Simulation summary

crystal	space group	system	method	result	measured
La₄FeGa₃O₁₂	P1̄	-	r2SCAN+U	compression modulus 179 GPa	-
YPdZnGa₂	I4̄m2	-	MACE-MPA-0 (machine-learned potential)	heat of formation -0.63 eV per atom	-
YPd₄	I4/m	-	r2SCAN meta-GGA	shear modulus 40.0 GPa; E 109 GPa; Poisson ratio 0.37; ρ_calc 10.1 g/cm³; bulk modulus B 139 GPa; universal anisotropy factor A_U 1.3	-
Th3P4-type La₃Te₄	-	-	r2SCAN+rVV10	average La Bader charge 1.63 e; average Te Bader charge -1.22 e	-
Ti₃Ni₄Bi₂Sb₂	I4̄2m	-	r2SCAN meta-GGA	mean onsite force constant of the titanium atoms 153 N/m; mean onsite force constant of the nickel atoms 159 N/m; mean onsite force constant of the bismuth atoms 165 N/m; mean onsite force constant of the antimony atoms 190 N/m	-
C₁₀H₈ClN₃O₂	P1̄	-	r2SCAN+rVV10	heat of formation -0.09 eV per atom	-
Ti(TeO₃)₂	P2₁/c	-	r2SCAN meta-GGA	V_zz at the Ti nucleus -0.88 ×10²¹ V/m²; electric field gradient asymmetry η at the titanium nucleus 0.86; magnitude of e²qQ/h at the Ti site 5.26 MHz; frequency of the uppermost Ti NQR line 1.04 MHz; V_zz at the Te nucleus -46.2 ×10²¹ V/m²; electric field gradient asymmetry η at the tellurium nucleus 0.08	-
YSi2	Cmmm	(131) surface	r2SCAN meta-GGA	electron work function 4.00 eV	YSi2 (phase not stated): work function 3.2 eV (thermionic emission)